Within MACE-MPA-0 (machine-learned potential), MnAl12 [Im-3] is found to have a unit-cell volume of 409.4 Å³ and a number of atoms in the cell of 26.